According to DFT-r2SCAN, Ag₃CuAl₄ (Pmmm, No. 47) has a unit cell volume of 124.9 Å³, a number of formula units Z of 1 and a volume per atom of 15.61 Å³.

According to DFT-HSE06, MoCo7 (P-6m2) (remark: doubtful: the run may have ended in a false, metastable or unconverged electronic or spin state) has a unit cell volume of 98.84 Å³ and a number of atoms in the cell of 8.

At the DFT-PBEsol level, CuAg2Sn (Fm-3m) shows a conventional cell volume of 271.8 Å³ and a number of atoms in the cell of 16.

According to DFT-HSE06, BaSrSi₄ (F4̄3m, No. 216) has a unit cell volume of 583.2 Å³, a number of formula units Z of 4 and a volume per atom of 24.30 Å³.

According to DFT-r2SCAN, Sn7C (Pmm2) has a unit-cell volume (Z = 1) of 236.8 Å³.

According to DFT-r2SCAN, EuB₂O₃F₂ (Pmn2₁, No. 31) has a unit cell volume (Z = 2) of 156.2 Å³ and a volume per atom of 9.760 Å³.

At the MACE-MPA-0 (machine-learned potential) level, Ca₂Au₂AsSb (P3m1, No. 156) shows a volume of the conventional unit cell of 145.2 Å³ and a number of formula units Z of 1.

At the DFT-PBE level, Ga₄SnSe₇ (Pc, No. 7) shows a unit-cell volume of 677.0 Å³ and a number of atoms in the cell of 24.

According to PET-OMat-S (machine-learned potential), ScPt5Sb (P4/mmm) has a unit-cell volume of 123.7 Å³, a number of atoms in the cell of 7 and a volume per atom of 17.67 Å³.

According to r2SCAN+rVV10, Ag₂InAlTe₄ (I4̄, No. 82) has a unit cell volume of 509.0 Å³ and a number of formula units Z of 2.

At the DFT-PBE level, MnAu (Pm-3m) (remark: not the ground state) shows a unit cell volume of 33.43 Å³ and a number of formula units Z of 1.

At the r2SCAN+rVV10 level, Mg₄Zn₂CdO₇ (C2/m, No. 12) shows a volume of the unit cell of 278.9 Å³ and a number of atoms in the cell of 28.

According to DFT-PBEsol, MoRh5Ga4 (P4/mmm) has a unit cell volume (Z = 1) of 135.8 Å³.

At the rSCAN level, SrPdAs₂O₆ (R3m, No. 160) shows a volume of the conventional unit cell (hexagonal axes) of 501.3 Å³ and a number of atoms in the cell of 30.

According to TPSS, RbOH (Cmcm) (remark: doubtful: it relaxed to a cell whose proportions differ from the given one's by over 8%) has a unit cell volume of 229.1 Å³ and a number of atoms in the cell of 12.

At the PET-MAD-S 1.6 (machine-learned potential) level, Cd₃MgSe₄ (P4̄3m, No. 215) shows a volume of the conventional unit cell of 225.1 Å³ and a number of formula units Z of 1.